Simulation summary

1. holmium scandate in Pnma: the Bethe-Salpeter equation (on r2SCAN's bands) BSE binding energy of the lowest singlet exciton 0.751 eV, energy of the lowest singlet exciton relative to the lowest triplet 57.3 meV, oscillator strength of the first bright exciton along its strongest polarization direction 4.34 per nm³, total oscillator strength f$_{tot}$ of the first bright exciton 1.45 per nm³, E(first non-dark singlet) − E(S$_1$) 0.000 meV, energy of the first bright exciton relative to the lowest singlet exciton 0.000 meV
2. BiLa$_6$Se$_5$ in C2/m, S substituting for Se (site 1 of 3), sublattice concentration 1/15: DFT (PBEsol) energy of substitution -0.38 eV
3. orthorhombic KAs (001) on a tetragonal ScVO$_4$ (100) substrate: r2SCAN+rVV10 work of separation (WoS) 0.65 J/m^2, closest atomic contact across the interface 2.59 Å, interfacial dipole shift -3.04 eV
4. AgLiAu$_6$ in Cmmm, -1.5% uniaxial strain parallel to [010]: MACE-MPA-0 (machine-learned potential) mean atomic volume 17.6 A^3/atom
5. Ir$_2$CoCr$_{13}$ in P4/mmm: r2SCAN meta-GGA (remark: doubtful) ΔH$_f$ 0.00 eV/atom
6. Bi$_2$Pb$_2$Se$_2$S$_3$ in P$\bar{3}$m1: r2SCAN+rVV10 shortest Bi–Se distance 2.85 Å, shortest Pb–S distance 2.95 Å
7. Sr4Te3Se in P2/c: r2SCAN+rVV10 and r2SCAN dimensionless Fröhlich hole–phonon coupling constant 1.74, h⁺ polaron binding energy 38 meV, polaron-renormalized hole effective mass 0.69 m_e, effective LO phonon energy ħω_LO 21 meV
8. ScNi2Si2 in I4/mmm, Ni and Si on each other's sites, charge: 0: r2SCAN meta-GGA swap energy ΔE$_{swap}$ for two nearby atoms 1.92 eV
9. VTi$_2$O$_5$ in Cmcm: r2SCAN meta-GGA bulk elastic modulus 191 GPa
10. Pt$_2$Mg$_9$Sr in I4$_1$/amd: r2SCAN meta-GGA bulk elastic modulus 50 GPa
11. YPt2Ge2 in P4/nmm: DFT (PBEsol) mean atomic volume 18.1 A^3/atom
12. YMoB4 in Pbam: r2SCAN meta-GGA (remark: without LO-TO splitting) highest optical phonon frequency at Γ 870 cm-1
13. SnGaCu in R$\bar{3}$m, (10$\bar{1}$1) slab, 11.0-Å-thick slab: HSE06 hybrid DFT (remark: doubtful: it includes the strain energy of another functional's geometry) surface energy σ 0.77 J/m^2
14. BeZn$_2$O$_3$ in Imm2, H interstitial defect, under the most favorable growth conditions for the defect: r2SCAN with HSE06 band edges defect formation energy of the +1 charge state for E$_F$ at the valence band edge -1.34 eV, defect formation energy of the 0 charge state for E$_F$ at the valence band edge 2.17 eV, defect formation energy of the -1 charge state for E$_F$ at the valence band edge 5.90 eV
15. TiLaSbS$_6$ in P$\bar{1}$: r2SCAN+rVV10 mean atomic volume 22.5 A^3/atom
16. C$_6$H$_{17}$NO$_2$P$_2$ in P$\bar{1}$: r2SCAN+rVV10 oxygen 2p occupation number per atom 5.0, centre of gravity of the occupied O 2p states with respect to the top of the valence band -2.23 eV, nitrogen 2p occupation number per atom 3.7, centre of gravity of the occupied N 2p states with respect to the top of the valence band -3.87 eV
17. PuPtBaS$_3$ in Cmcm: r2SCAN meta-GGA conduction-band effective mass 16.00 m_e
18. MgCd2ZnS4 in Pmm2: r2SCAN meta-GGA mean atomic volume 23.1 A^3/atom
19. Cu$_5$Pt$_4$Co in P$\bar{1}$: r2SCAN meta-GGA shortest Co–Pt distance 2.57 Å, closest Cu–Cu contact distance 2.58 Å
20. Sn$_2$CdPb$_3$Se$_6$ in P1: DFT-LDA computed maximum gap around the Fermi energy 0.345 eV, computed HOMO-LUMO gap 0.345 eV
21. Y$_5$Sb$_4$As in I4/mmm: r2SCAN+rVV10 ρλ along the worst axis 89.6 ×10⁻¹⁶ Ω m²
22. Cs2CuMnCl6 in I4/mmm: r2SCAN meta-GGA mean atomic volume 26.3 A^3/atom
23. BaSb$_2$Xe$_5$F$_{22}$ in Fmmm: r2SCAN meta-GGA EFG V$_{zz}$ (Ba) 4.69 ×10²¹ V/m², asymmetry parameter of the electric field gradient at Ba 0.40, abs(C$_Q$) for Ba 26.8 MHz, position of the highest-frequency peak in the barium NQR spectrum 13.7 MHz, EFG V$_{zz}$ (Sb) 4.13 ×10²¹ V/m², asymmetry parameter of the electric field gradient at Sb 0.06
24. MgCdHgS3 in C222: rMS-RPBEl hole effective mass m$_h$* harmonically averaged over directions 0.472 m_e, configurational energy (Imm2 ordering taken as zero) 0.682 meV per atom
25. V$_4$CaO$_8$ in Cm: r2SCAN meta-GGA mean atomic volume 10.7 A^3/atom
26. Cr$_2$Al$_3$Y$_3$O$_{12}$ in Ia$\bar{3}$d: r2SCAN+U EFG V$_{zz}$ (Cr) -0.45 ×10²¹ V/m², asymmetry parameter of the electric field gradient at Cr 0.00, abs(C$_Q$) for Cr 1.65 MHz, position of the highest-frequency peak in the chromium NQR spectrum 0.823 MHz, EFG V$_{zz}$ (O) 3.30 ×10²¹ V/m², asymmetry parameter of the electric field gradient at O 0.78
27. TlLi$_2$AsI$_6$ in R$\bar{3}$, -1% uniaxial strain parallel to [0001]: evGW0@r2SCAN computed band-gap energy 3.17 eV
28. BeCd$_2$HgTe$_4$ in P$\bar{4}$m2: r2SCAN+rVV10 ΔH$_f$ -0.36 eV/atom
29. TiAl3 in Pmmm: DFT (PBEsol) mean atomic volume 16.0 A^3/atom
30. Ge$_{31}$Te$_{48}$Se$_{21}$ glass (at.%): r2SCAN+rVV10 (remark: a learned potential made the glass) dens. 5.01 g/cm3
31. ThSi2-type yttrium disilicide in I4$_1$/amd: r2SCAN meta-GGA Y root mean square displacement (1D RMSD) at 298 K 0.100 Å, Si root mean square displacement (1D RMSD) at 298 K 0.104 Å
32. ZnGdCsTe$_3$ in Cmcm: rev-vdW-DF2 ΔH$_f$ -1.12 eV/atom